{"formula": "ordered BeSn0.5Si0.5Sb0.5As1.5", "sg": "P1", "xc": "DFT-PBEsol", "formation energy per atom [eV/atom]": -0.09}
{"formula": "NaAuThTe3", "sg": "Cmcm", "xc": "r²SCAN+rVV10", "convex hull distance ΔE_hull [meV per atom]": 15, "E_coh per atom [eV/atom]": 4.18, "density ρ [g/cc]": 7.53, "ΔHf (incl. SOC) [eV/atom]": -1.042}
{"formula": "wolframite-type InVO4", "sg": "P2/c", "case": "holes", "xc": "r²SCAN with spin–orbit coupling", "Seebeck coefficient at 900 K and a carrier concentration of 1e+18 cm⁻³ [uV/K]": 798, "Seebeck coefficient at 900 K and a carrier concentration of 1e+19 cm⁻³ [uV/K]": 600, "Seebeck coefficient at 900 K and a carrier concentration of 1e+20 cm⁻³ [uV/K]": 403, "Seebeck coefficient at 900 K and a carrier concentration of 1e+21 cm⁻³ [uV/K]": 213}
{"formula": "Ag2PO4", "sg": "I4/mmm", "xc": "DFT-r2SCAN", "remark": "without LO-TO splitting", "highest optical phonon frequency at Γ [cm^-1]": 998}
{"formula": "CuNbS3", "sg": "Pnma", "case": "P on S's site, site 4c at 0.28 0.25 0.4, in the growth that favours it most", "xc": "r²SCAN with HSE06 band edges", "midgap formation energy [eV]": 2.09}
{"formula": "Al(N3)3", "sg": "R-3m", "case": "start: HSE06", "xc": "derived from G0W0 from HSE06", "Eg(G0W0) − Eg(HSE06) [eV]": 3.01}
{"formula": "Ca2HfSnO6", "sg": "P21/c", "case": "at 600 K", "xc": "DFT-r2SCAN", "cubic force at classical thermal amplitudes (% of harmonic)": 21, "percentage contribution of four-phonon processes to the scattering of heat-carrying phonons": 14, "percentage of κ_lat carried by phonon coherences": 24}
{"formula": "Be2Si5N8", "sg": "P21/m", "xc": "DFT-r2SCAN", "formation energy per atom [eV/atom]": -1.26}